First-principles data

- AgHg<sub>2</sub>AlS<sub>4</sub> in I-4: perturbation theory (r2SCAN) AMSET input high-frequency relative permittivity 7.1
- Bi<sub>6</sub>TeO<sub>12</sub> in P-1: perturbation theory (r2SCAN) AMSET input high-frequency relative permittivity 5.2
- double perovskite La<sub>2</sub>MgPtO<sub>6</sub>: perturbation theory (r2SCAN) AMSET input high-frequency relative permittivity 5.0
- Pb2Bi2Te4Se in P-3m1: perturbation theory (r2SCAN) AMSET input high-frequency relative permittivity 21.9
- Zn<sub>2</sub>Ni<sub>3</sub>O<sub>8</sub> in C2/m: perturbation theory (r2SCAN+U) AMSET input high-frequency relative permittivity 8.9
- SnGeTe2 in Cm, temperature: 900, bands: hse06, carriers: electrons, doping: 19: perturbation theory (r2SCAN) AMSET input high-frequency relative permittivity 31.8
- ordered Ge<sub>0.5</sub>Si<sub>0.5</sub>O<sub>2</sub> in I-4: perturbation theory (r2SCAN) AMSET input high-frequency relative permittivity 2.4
- In2GaAlSiTe4 in P1, temperature: 600, bands: hse06, carriers: holes, doping: 19: perturbation theory (r2SCAN) AMSET input high-frequency relative permittivity 9.4
- Ba2YAg5S6 in C2/m: perturbation theory (r2SCAN) AMSET input high-frequency relative permittivity 6.4
- Pb<sub>3</sub>Cd<sub>2</sub>O<sub>8</sub> in P6<sub>3</sub>mc, temperature: 900, bands: hse06, carriers: electrons, doping: 19: perturbation theory (r2SCAN) AMSET input high-frequency relative permittivity 5.6
- CaIr<sub>2</sub>P<sub>2</sub> in P3<sub>2</sub>21: perturbation theory (r2SCAN) AMSET input high-frequency relative permittivity 28.3
- BiAsTe<sub>3</sub> in R3m, temperature: 600, bands: hse06, carriers: holes, doping: 19: perturbation theory (r2SCAN) AMSET input high-frequency relative permittivity 33.7
- AgInTeSe in Cc, temperature: 300, bands: hse06, carriers: holes, doping: 19: perturbation theory (r2SCAN) AMSET input high-frequency relative permittivity 9.2
- SrV<sub>2</sub>O<sub>6</sub> in Pnma: perturbation theory (r2SCAN) AMSET input high-frequency relative permittivity 4.3
- Be2PN3 in Cmc21: perturbation theory (r2SCAN) AMSET input high-frequency relative permittivity 4.3